DFT results

We ran r²SCAN+rVV10, harmonic on orthorhombic RbSn3As3 [Pnma, no. 62] and found that its first phonon band gap edge ratio from r2SCAN (upper/lower, 1 when there is no gap) is 1.1, its zero-point energy (r2SCAN) is 23.4 meV/atom and its r2SCAN vibrational entropy at 298 K is 293.3 J/(mol K).
When rhombohedral Hf2B2N [R-3m, no. 166] is calculated with r²SCAN, harmonic, the first phonon band gap edge ratio from r2SCAN (upper/lower, 1 when there is no gap) is 2.04, the zero-point energy (r2SCAN) is 76.8 meV/atom and the r2SCAN vibrational entropy at 298 K is 86.5 J/(mol K).
When orthorhombic Zn2CoMn9N12 [Fmmm, no. 69] is calculated with r²SCAN, harmonic, the first phonon band gap edge ratio from r2SCAN (upper/lower, 1 when there is no gap) is 1.04, the zero-point energy (r2SCAN) is 60.6 meV/atom, the r2SCAN vibrational entropy at 298 K is 449 J/(mol K) and the harmonic vibrational heat capacity per unit volume at 298 K calculated with r2SCAN is 3.66 MJ/(m³·K).
When monoclinic ScTi5N4 [C2/m, no. 12] is calculated with r²SCAN, harmonic, the first phonon band gap edge ratio from r2SCAN (upper/lower, 1 when there is no gap) is 1.16, the zero-point energy (r2SCAN) is 69.5 meV/atom and the r2SCAN vibrational entropy at 298 K is 162 J/(mol K).
We ran r²SCAN, harmonic on tetragonal ordered Mg0.25Zn0.75O [I4/mmm, no. 139] and found that its first phonon band gap edge ratio from r2SCAN (upper/lower, 1 when there is no gap) is 1, its zero-point energy (r2SCAN) is 55.9 meV/atom and its r2SCAN vibrational entropy at 298 K is 41.6 J/(mol K).
When tetragonal dinickel boride (Ni2B) [I4/mcm, no. 140] is calculated with r²SCAN, harmonic, the first phonon band gap edge ratio from r2SCAN (upper/lower, 1 when there is no gap) is 1.1, the zero-point energy (r2SCAN) is 56.9 meV/atom, the r2SCAN vibrational entropy at 298 K is 61.5 J/(mol K) and the harmonic vibrational heat capacity per unit volume at 298 K calculated with r2SCAN is 3.99 MJ/(m³·K). As measured, Ni2B (I4/mcm) has a standard entropy of 66.3 J/(mol K) (tetragonal, 298 K).
When tetragonal CaCuIn5 [P4/mmm, no. 123] is calculated with r²SCAN, harmonic, the first phonon band gap edge ratio from r2SCAN (upper/lower, 1 when there is no gap) is 1.19, the zero-point energy (r2SCAN) is 19.1 meV/atom and the r2SCAN vibrational entropy at 298 K is 318.5 J/(mol K).
We ran r²SCAN, harmonic on trigonal KZnGa3P4 [P3m1, no. 156] and found that its first phonon band gap edge ratio from r2SCAN (upper/lower, 1 when there is no gap) is 1.04, its zero-point energy (r2SCAN) is 41.0 meV/atom and its r2SCAN vibrational entropy at 298 K is 260.1 J/(mol K).
When tetragonal ordered InSb0.5As0.5 [I-42d, no. 122] is calculated with r²SCAN+rVV10, harmonic, the first phonon band gap edge ratio from r2SCAN (upper/lower, 1 when there is no gap) is 1.1, the zero-point energy (r2SCAN) is 24.5 meV/atom and the r2SCAN vibrational entropy at 298 K is 82.2 J/(mol K).
We ran r²SCAN, harmonic on monoclinic PbGa4O7 [C2/c, no. 15] and found that its first phonon band gap edge ratio from r2SCAN (upper/lower, 1 when there is no gap) is 1.1, its zero-point energy (r2SCAN) is 65.4 meV/atom and its r2SCAN vibrational entropy at 298 K is 270 J/(mol K).
When monoclinic RbTe2O6 [C2/m, no. 12] is calculated with r²SCAN, harmonic, the first phonon band gap edge ratio from r2SCAN (upper/lower, 1 when there is no gap) is 1.04, the zero-point energy (r2SCAN) is 62.9 meV/atom and the r2SCAN vibrational entropy at 298 K is 207.9 J/(mol K).
When CsCl-type TmAu is calculated with r²SCAN, harmonic, the first phonon band gap edge ratio from r2SCAN (upper/lower, 1 when there is no gap) is 1, the zero-point energy (r2SCAN) is 13.5 meV/atom and the r2SCAN vibrational entropy at 298 K is 107.2 J/(mol K).
We ran r²SCAN+rVV10, harmonic on half-Heusler ThPtSn (element: Pt) and found that its first phonon band gap edge ratio from r2SCAN (upper/lower, 1 when there is no gap) is 1, its zero-point energy (r2SCAN) is 19.9 meV/atom, its r2SCAN vibrational entropy at 298 K is 130.2 J/(mol K), its Pt phonon band center from r2SCAN is 86 1/cm, its mean force constant of Pt (r2SCAN) is 94 N/m and its RMS displacement of Pt along one axis at 0 K (r2SCAN) is 0.0337 Å.
When orthorhombic BaCuScS3 [Cmcm, no. 63] (element: Ba) is calculated with r²SCAN, harmonic, the first phonon band gap edge ratio from r2SCAN (upper/lower, 1 when there is no gap) is 1, the zero-point energy (r2SCAN) is 34.6 meV/atom, the r2SCAN vibrational entropy at 298 K is 190.8 J/(mol K), the Ba phonon band center from r2SCAN is 86 1/cm, the mean force constant of Ba (r2SCAN) is 70 N/m and the RMS displacement of Ba along one axis at 0 K (r2SCAN) is 0.0402 Å.
We ran r²SCAN+rVV10, harmonic on monoclinic YSb3Se6 [P21/m, no. 11] and found that its first phonon band gap edge ratio from r2SCAN (upper/lower, 1 when there is no gap) is 1, its zero-point energy (r2SCAN) is 22.3 meV/atom and its r2SCAN vibrational entropy at 298 K is 420 J/(mol K).
We ran r²SCAN, harmonic on Ag2MoO4 [Fd-3m] and found that its first phonon band gap edge ratio from r2SCAN (upper/lower, 1 when there is no gap) is 1.42, its zero-point energy (r2SCAN) is 52.5 meV/atom and its r2SCAN vibrational entropy at 298 K is 226.8 J/(mol K). Experiment gives it a standard entropy of 213 J/(mol K) (298.15 K).
When rhombohedral K2Cd(CO3)2 [R-3m, no. 166] is calculated with r²SCAN, harmonic, the first phonon band gap edge ratio from r2SCAN (upper/lower, 1 when there is no gap) is 2.13, the zero-point energy (r2SCAN) is 88.3 meV/atom and the r2SCAN vibrational entropy at 298 K is 249 J/(mol K).
When Re3Ni [Pm-3m] (element: Ni) is calculated with r²SCAN, harmonic, the first phonon band gap edge ratio from r2SCAN (upper/lower, 1 when there is no gap) is 1.19, the zero-point energy (r2SCAN) is 28.8 meV/atom, the r2SCAN vibrational entropy at 298 K is 135.6 J/(mol K), the Ni phonon band center from r2SCAN is 212 1/cm, the mean force constant of Ni (r2SCAN) is 159 N/m and the RMS displacement of Ni along one axis at 0 K (r2SCAN) is 0.0376 Å.
We ran r²SCAN+rVV10, harmonic on CaSc2Te4 [P2/m] and found that its first phonon band gap edge ratio from r2SCAN (upper/lower, 1 when there is no gap) is 1, its zero-point energy (r2SCAN) is 24.5 meV/atom and its r2SCAN vibrational entropy at 298 K is 277.2 J/(mol K).
When triclinic K3Pb5ThF17 [P1, no. 1] (element: F) is calculated with r²SCAN, harmonic, the first phonon band gap edge ratio from r2SCAN (upper/lower, 1 when there is no gap) is 1.09, the zero-point energy (r2SCAN) is 33.1 meV/atom, the r2SCAN vibrational entropy at 298 K is 897 J/(mol K), the r2SCAN F phonon band center is 219 1/cm, the mean force constant of F (r2SCAN) is 63 N/m and the RMS displacement of F along one axis at 0 K (r2SCAN) is 0.0722 Å.
When Sc5Ga2O2 [Imma] is calculated with r²SCAN, harmonic, the first phonon band gap edge ratio from r2SCAN (upper/lower, 1 when there is no gap) is 1.13, the zero-point energy (r2SCAN) is 44.2 meV/atom and the r2SCAN vibrational entropy at 298 K is 245.7 J/(mol K).
We ran r²SCAN, harmonic on monoclinic Lu3MgZrN5 [Cm, no. 8] (element: Mg) and found that its first phonon band gap edge ratio from r2SCAN (upper/lower, 1 when there is no gap) is 1, its zero-point energy (r2SCAN) is 59.2 meV/atom, its r2SCAN vibrational entropy at 298 K is 213 J/(mol K), its Mg phonon band center from r2SCAN is 255 1/cm, its mean force constant of Mg (r2SCAN) is 101 N/m and its RMS displacement of Mg along one axis at 0 K (r2SCAN) is 0.0543 Å.
When trigonal thorium ditelluride (ThTe2) [P-3m1, no. 164] is calculated with r²SCAN+D4, harmonic, the first phonon band gap edge ratio from r2SCAN (upper/lower, 1 when there is no gap) is 1.23, the zero-point energy (r2SCAN) is 17.3 meV/atom and the r2SCAN vibrational entropy at 298 K is 145.5 J/(mol K).
When monoclinic AlHfF7 [P21/c, no. 14] is calculated with r²SCAN, harmonic, the first phonon band gap edge ratio from r2SCAN (upper/lower, 1 when there is no gap) is 1, the zero-point energy (r2SCAN) is 63.3 meV/atom and the r2SCAN vibrational entropy at 298 K is 172.8 J/(mol K).
When rhombohedral HfAl8C7 [R-3m, no. 166] is calculated with r²SCAN, harmonic, the first phonon band gap edge ratio from r2SCAN (upper/lower, 1 when there is no gap) is 1.04, the zero-point energy (r2SCAN) is 85.1 meV/atom and the r2SCAN vibrational entropy at 298 K is 219 J/(mol K).
We ran r²SCAN, harmonic on cubic Sr3Al2Si3O12 [Ia-3d, no. 230] and found that its first phonon band gap edge ratio from r2SCAN (upper/lower, 1 when there is no gap) is 1.27, its zero-point energy (r2SCAN) is 83.9 meV/atom and its r2SCAN vibrational entropy at 298 K is 290 J/(mol K).
When tetragonal HgBeS2 [I-42d, no. 122] is calculated with r²SCAN+rVV10, harmonic, the first phonon band gap edge ratio from r2SCAN (upper/lower, 1 when there is no gap) is 1.41, the zero-point energy (r2SCAN) is 50.0 meV/atom and the r2SCAN vibrational entropy at 298 K is 114.4 J/(mol K).
We ran r²SCAN, harmonic on tetragonal LaPd2B2C [I4/mmm, no. 139] and found that its first phonon band gap edge ratio from r2SCAN (upper/lower, 1 when there is no gap) is 1.26, its zero-point energy (r2SCAN) is 61.3 meV/atom and its r2SCAN vibrational entropy at 298 K is 149.4 J/(mol K).
When orthorhombic Sr2MgBi2 [Cmc21, no. 36] is calculated with r²SCAN+rVV10, harmonic, the first phonon band gap edge ratio from r2SCAN (upper/lower, 1 when there is no gap) is 1.11, the zero-point energy (r2SCAN) is 20.3 meV/atom and the r2SCAN vibrational entropy at 298 K is 227.0 J/(mol K).
We ran r²SCAN, harmonic on rhombohedral BaAl2O(BO3)2 [R32, no. 155] and found that its first phonon band gap edge ratio from r2SCAN (upper/lower, 1 when there is no gap) is 1.09, its zero-point energy (r2SCAN) is 98.7 meV/atom and its r2SCAN vibrational entropy at 298 K is 211 J/(mol K).
We ran r²SCAN+rVV10, harmonic on tetragonal In2SnS [I-42d, no. 122] and found that its first phonon band gap edge ratio from r2SCAN (upper/lower, 1 when there is no gap) is 1.04, its zero-point energy (r2SCAN) is 25.4 meV/atom and its r2SCAN vibrational entropy at 298 K is 164.8 J/(mol K).
When polar orthorhombic zirconium dioxide (ZrO2) is calculated with r²SCAN, harmonic, the first phonon band gap edge ratio from r2SCAN (upper/lower, 1 when there is no gap) is 1, the zero-point energy (r2SCAN) is 69.3 meV/atom and the r2SCAN vibrational entropy at 298 K is 51.3 J/(mol K). In the lab, ZrO2 (baddeleyite, P21/c) shows a standard entropy of 50.3 J/(mol K) (298 K).